DFT results

| compound | space group | theory | remark | result |
|---|---|---|---|---|
| Sr<sub>2</sub>GaAlS<sub>5</sub> | #36 | r²SCAN | signs depend on the cell's orientation | e<sub>15</sub> component of the piezoelectric stress tensor -0.14 C m⁻²; e<sub>24</sub> component of the piezoelectric stress tensor 0.25 C m⁻²; e<sub>31</sub> component of the piezoelectric stress tensor 0.01 C m⁻²; e<sub>32</sub> component of the piezoelectric stress tensor 0.40 C m⁻²; e<sub>33</sub> component of the piezoelectric stress tensor 0.43 C m⁻² |
| Mg2MnSnO6 | R3 | r²SCAN+U and HSE06 | signs depend on the cell's orientation | e<sub>11</sub> component of the piezoelectric stress tensor -0.29 C m⁻²; e<sub>14</sub> component of the piezoelectric stress tensor -0.04 C m⁻²; e<sub>15</sub> component of the piezoelectric stress tensor 0.25 C m⁻²; e<sub>22</sub> component of the piezoelectric stress tensor 0.09 C m⁻²; e<sub>31</sub> component of the piezoelectric stress tensor -0.32 C m⁻²; e<sub>33</sub> component of the piezoelectric stress tensor 0.39 C m⁻² |
| Zn<sub>4</sub>P<sub>6</sub>N<sub>12</sub>S | #217 | r²SCAN | signs depend on the cell's orientation | e<sub>14</sub> component of the piezoelectric stress tensor 0.11 C m⁻² |
| AgGaTeS | Cc | r²SCAN+rVV10 and r²SCAN | signs depend on the cell's orientation | e<sub>31</sub> component of the piezoelectric stress tensor 0.08 C m⁻²; e<sub>32</sub> component of the piezoelectric stress tensor -0.02 C m⁻²; e<sub>33</sub> component of the piezoelectric stress tensor 0.04 C m⁻²; e<sub>35</sub> component of the piezoelectric stress tensor 0.11 C m⁻² |
| TeS2 | C2 | r²SCAN+rVV10 and r²SCAN | signs depend on the cell's orientation | e<sub>14</sub> component of the piezoelectric stress tensor 0.04 C m⁻²; e<sub>16</sub> component of the piezoelectric stress tensor 0.15 C m⁻²; e<sub>21</sub> component of the piezoelectric stress tensor 0.09 C m⁻²; e<sub>22</sub> component of the piezoelectric stress tensor -1.46 C m⁻²; e<sub>23</sub> component of the piezoelectric stress tensor -0.45 C m⁻²; e<sub>25</sub> component of the piezoelectric stress tensor 0.18 C m⁻² |
| ordered W<sub>0.25</sub>Mo<sub>0.75</sub>SeS | #156 | r²SCAN+rVV10 and r²SCAN | signs depend on the cell's orientation | e<sub>15</sub> component of the piezoelectric stress tensor 0.00 C m⁻²; e<sub>22</sub> component of the piezoelectric stress tensor 0.04 C m⁻²; e<sub>31</sub> component of the piezoelectric stress tensor 0.00 C m⁻²; e<sub>33</sub> component of the piezoelectric stress tensor 0.00 C m⁻² |
| bulk Janus 3R-MoSeS | - | r²SCAN+rVV10 and r²SCAN | signs depend on the cell's orientation | e<sub>15</sub> component of the piezoelectric stress tensor 0.09 C m⁻²; e<sub>22</sub> component of the piezoelectric stress tensor -0.54 C m⁻²; e<sub>31</sub> component of the piezoelectric stress tensor 0.03 C m⁻²; e<sub>33</sub> component of the piezoelectric stress tensor 0.37 C m⁻² |